DFT results

Y-Au compound YAu3 (space group Pmmn, no. 59) | r2SCAN | unit cell volume: 158.7 Å³ | number of formula units Z: 2
CCu5Ge5O18Pd (space group P1, no. 1) | r²SCAN+U | unit cell volume: 483.3 Å³ | number of formula units Z: 1
calcium palladium tin oxide (CaPdSn2O6) (space group Cmmm, no. 65) | r²SCAN+rVV10 | unit cell volume (Z = 2): 250.4 Å³
As2AuCoSi2 (space group R3m, no. 160) | PBEsol | unit cell volume (hexagonal axes, 18 atoms): 297.6 Å³
S4Se2SnTa2 (space group P3m1, no. 156) | BEEF-vdW | unit cell volume (Z = 1): 211.5 Å³ | volume per atom: 23.50 Å³
tantalum carbide (TaC2) (space group P6/mmm, no. 191) | SCAN | unit cell volume: 27.33 Å³ | number of atoms in the cell: 3
palladium rhodium telluride (PdRhTe2) (space group P-3m1, no. 164) | r²SCAN+rVV10 | unit cell volume (4 atoms): 82.72 Å³ | volume per atom: 20.68 Å³
thallium mercury selenide (Tl2Hg3Se4) (space group C2/c, no. 15) | BLYP (remark: it relaxed far from the starting structure) | unit cell volume: 1612 Å³ | number of formula units Z: 4 | volume per atom: 44.78 Å³
Ti-Rh-Al compound TiRhAl2 (space group R-3m, no. 166) | PET-OMat-S (machine-learned potential) | unit cell volume (hexagonal axes, 12 atoms): 185.8 Å³
cesium osmium oxide (CsOsO4) (space group Pbcn, no. 60) | r²SCAN+rVV10 | unit cell volume: 499.0 Å³ | number of atoms in the cell: 24
barium tungsten oxide (Ba3WO6) (space group R-3, no. 148) | PBEsol | unit cell volume (hexagonal axes): 1085 Å³ | number of formula units Z: 6
Fe-Ni compound Fe5Ni4 (space group I4/mmm, no. 139) | r2SCAN | unit cell volume (Z = 2): 203.8 Å³ | volume per atom: 11.32 Å³
Co2PdTa4Se12 (space group C2/m) | r²SCAN+rVV10 | unit cell volume: 812.8 Å³ | number of atoms in the cell: 38 | volume per atom: 21.39 Å³
Ar2F6KRu (space group Fm-3m, no. 225) | r2SCAN | unit cell volume (40 atoms): 767.6 Å³
ordered Hf0.25Zr0.75S2 (space group Pmmm, no. 47) | PBE | unit cell volume (12 atoms): 244.3 Å³
B1 SeY | SevenNet-l3i5 (machine-learned potential) | unit cell volume (Z = 4): 193.5 Å³